formula & space group & case & theory & near-Fermi-level density of states (DOS, window half-width ≈ 0.4 eV) [states/eV per atom] \\
\hline
V₂GaC MAX phase & - & Ir-on-Ga substitution, 1/8 substitution & vdW-DF & 0.580 \\
TaS₂ & R3̄m, No. 166 & - & r2SCAN+D3(BJ) & 0.437 \\
BaPtGaSn2 & I4mm & - & DFT (PBEsol) & 0.371 \\
HfNi₉Si₂ & P4/mmm, No. 123 & neutral Hf-on-Si antisite, 48-atom supercell & r2SCAN meta-GGA & 0.500 \\